Calculations on FeNi<sub>3</sub> [Pmmn, orthorhombic] (-3% isotropic strain within the (001) plane) with PBEsol+DMFT yield a max. long-lived d moment (PM state) of 2.326 Bohr magnetons and a maximum equal-time d-shell moment of 2.626 Bohr magnetons.

Calculations on C54 TiGe<sub>2</sub> with PBEsol+DMFT yield a max. long-lived d moment (PM state) of 0.079 Bohr magnetons, a maximum equal-time d-shell moment of 1.638 Bohr magnetons and a m*/m<sub>band</sub> of 1.116.

Calculations on PbPd<sub>7</sub> [Fm-3m, cubic] (constrained to the Ag<sub>7</sub>Pb lattice) with PBEsol+DMFT yield a max. long-lived d moment (PM state) of 0.110 Bohr magnetons, a maximum equal-time d-shell moment of 0.710 Bohr magnetons and a m*/m<sub>band</sub> of 1.180.

Calculations on a substitutional H impurity at the O site in scheelite-type MoSrO<sub>4</sub> (12.5% H-doped) with PBEsol+DMFT yield a max. long-lived d moment (PM state) of 0.891 Bohr magnetons and a maximum equal-time d-shell moment of 1.694 Bohr magnetons.

Calculations on Ta2VWN4 [P3m1] (-3.6% biaxial strain in the (0001) plane, other dimensions held) with PBEsol+DMFT yield a max. long-lived d moment (PM state) of 0.014 Bohr magnetons, a maximum equal-time d-shell moment of 1.670 Bohr magnetons and a m*/m<sub>band</sub> of 1.043.

With PBEsol+DMFT, we obtain for CdZn<sub>2</sub>Mn<sub>6</sub>V<sub>3</sub> [Cmmm, orthorhombic] a max. long-lived d moment (PM state) of 2.581 Bohr magnetons and a maximum equal-time d-shell moment of 3.074 Bohr magnetons.

Calculations on Pd<sub>5</sub>Mn [Amm2, orthorhombic] (-1.5% uniaxial deformation along [100]) with PBEsol+DMFT yield a max. long-lived d moment (PM state) of 4.129 Bohr magnetons and a maximum equal-time d-shell moment of 4.203 Bohr magnetons.

Calculations on Al<sub>4</sub>CuCo<sub>3</sub> [Pmmm, orthorhombic] with PBEsol+DMFT yield a max. long-lived d moment (PM state) of 0.295 Bohr magnetons, a maximum equal-time d-shell moment of 1.343 Bohr magnetons and a m*/m<sub>band</sub> of 1.516.